According to r2SCAN with HSE06 band edges, V_{Al} in Al5C3N (space group P63/mmc, hexagonal) (site 4f at 1/3 2/3 0.05, in the growth that favours it most) has a formation energy ΔEf with the Fermi level at the center of the bandgap of 3.30 eV. According to r2SCAN+rVV10 with HSE06 band edges, F on Se's site in Cu2HgSnTe2Se2 (space group C2) (in the growth that favours it most) has a formation energy ΔEf with the Fermi level at the center of the bandgap of 1.37 eV. According to r2SCAN+rVV10 with HSE06 band edges, H_{i} in epsilon-GaSe (in the growth that favours it most) has a formation energy ΔEf with the Fermi level at the center of the bandgap of 1.76 eV. At the r2SCAN with HSE06 band edges level, Mg_{Dy} in scheelite-type DyNbO4 (in the growth that favours it most) shows a formation energy ΔEf with the Fermi level at the center of the bandgap of 0.63 eV. At the r2SCAN with HSE06 band edges level, Cu on Ge's site in CuGePS (space group R3m) (in the growth that favours it most) (remark: further charges may be stable) shows a formation energy ΔEf with the Fermi level at the center of the bandgap of 1.22 eV. At the r2SCAN+rVV10 with HSE06 band edges level, Sn_{In} in AgInTe3Zn (space group Cm, monoclinic) (in the growth that favours it most) shows a formation energy ΔEf with the Fermi level at the center of the bandgap of 0.75 eV. According to r2SCAN with HSE06 band edges, Cd on In's site in bixbyite In2O3 (space group Ia-3) (site 24d at 0.28 0 0.25, in the growth that favours it most) has a formation energy ΔEf with the Fermi level at the center of the bandgap of 1.73 eV. According to r2SCAN with HSE06 band edges, interstitial Al in monoclinic HfO2 (space group P21/c) (in the growth that favours it most) (remark: further charges may be stable) has a formation energy ΔEf with the Fermi level at the center of the bandgap of 0.09 eV. At the r2SCAN with HSE06 band edges level, V_{Si} in AgCdCuSe4Si (space group I-4, tetragonal) (in the growth that favours it most) (remark: further charges may be stable) shows a formation energy ΔEf with the Fermi level at the center of the bandgap of 2.97 eV.